First-principles data

La2Si3O9 (P6_3/m) by MACE-MPA-0 (machine-learned potential) -> unit-cell volume (28 atoms) 415.8 Å³
IrRh2P3I5Cl (Cm) by HSE06+D3(BJ) -> unit cell volume (24 atoms) 565.4 Å³, volume per atom 23.56 Å³
Sn3PbO8 (Cmmm) by DFT-PBEsol -> unit cell volume 304.3 Å³, number of atoms in the cell 24
Cu3Mn (P6_3/mmc) by DFT (r2SCAN) -> volume of the unit cell (Z = 2) 98.72 Å³
La2Mg2Sb2N (I4/mmm) by DFT-PBEsol -> cell volume V (Z = 2) 327.8 Å³
Zn2Cd2SSe2Te (Cm) by DFT-PBEsol -> unit-cell volume 406.9 Å³, number of atoms in the cell 16
TiFe3O5 (P1) by r2SCAN+U -> conventional cell volume (Z = 2) 191.7 Å³
rhombohedral perovskite CsGeCl3 by r2SCAN+rVV10 -> unit cell volume (hexagonal axes) 461.6 Å³, number of atoms in the cell 15
Hf2BiKO6 (Amm2) by revPBE -> unit cell volume (20 atoms) 293.7 Å³
GaIn3S3Se3 (R3) by SOGGA -> cell volume (hexagonal axes) 670.8 Å³, number of formula units Z 3
InTe2O5F (C2221) by DFT (r2SCAN) -> unit cell volume 1063 Å³, number of atoms in the cell 72
HfInSc15Si15O56 (C2) by DFT (r2SCAN) -> unit cell volume (176 atoms) 1646 Å³
Cd2Hg2ZnTe5 (I-4m2) by AM05 -> unit cell volume (20 atoms) 676.4 Å³
MgSiSe3 (Cmc2_1) by rev-vdW-DF2 -> cell volume V 479.6 Å³, number of atoms in the cell 20
Sn8AuAg (C222) by HISS -> unit cell volume (Z = 2) 504.6 Å³
TiW3 (Ama2) by DFT (r2SCAN) -> unit-cell volume 257.7 Å³, number of atoms in the cell 16
BaYAgS2Se (Cmcm) by DFT (r2SCAN) -> conventional cell volume 617.5 Å³, number of formula units Z 4, volume per atom 25.73 Å³
PbCdBr4 (P2/c) by r2SCAN+rVV10 -> unit cell volume 385.6 Å³, number of formula units Z 2
MgS (Pmmn) by DFT (r2SCAN) -> cell volume V (12 atoms) 292.8 Å³
Ni3ScH (P6_3/mmc) by DFT (r2SCAN) -> cell volume 104.6 Å³, number of atoms in the cell 10
TiHfScKO6 (F-43m) by DFT (r2SCAN) -> cell volume V (Z = 4) 495.1 Å³, volume per atom 12.38 Å³
Pd3CoIr4Sr8 (R3m) by SevenNet-0 (machine-learned potential) -> volume of the conventional unit cell (hexagonal axes, 48 atoms) 1692 Å³, volume per atom 35.24 Å³
UReB3 (P63/mmc) by DFT (r2SCAN) -> unit cell volume 113.4 Å³, number of formula units Z 2
Ba2ZrTiO6 (P4mm) by WC -> unit cell volume (10 atoms) 137.8 Å³, volume per atom 13.78 Å³
Al11LiNa10O22 (Cm) by DFT (r2SCAN) -> unit cell volume (88 atoms) 1078 Å³
ScAsSe (P4/nmm) by DFT (r2SCAN) -> volume of the conventional unit cell 117.6 Å³, number of atoms in the cell 6
CuAlF6 (R-3) by DFT (r2SCAN) -> cell volume (hexagonal axes, 24 atoms) 254.9 Å³, volume per atom 10.62 Å³
Fe2Mn3O2F8 (Pbcn) by r2SCAN+U -> unit cell volume (60 atoms) 714.0 Å³
marcasite-type FeP2 by DFT (r2SCAN) -> cell volume (6 atoms) 75.42 Å³
Cd6Cs4S9 (P1) by DFT (r2SCAN) -> conventional cell volume (Z = 1) 569.8 Å³
KAuS (Cmcm) by HSE06+D3 -> cell volume 303.8 Å³, number of atoms in the cell 12
CdPt5 (P4/mmm) by vdW-DF-C09 -> volume of the unit cell (Z = 1) 93.72 Å³, volume per atom 15.62 Å³